DFT results

As3KZn4 [R-3m]
functional: r²SCAN+rVV10
unit cell volume (hexagonal axes): 514.1 Å³
number of atoms in the cell: 24
volume per atom: 21.42 Å³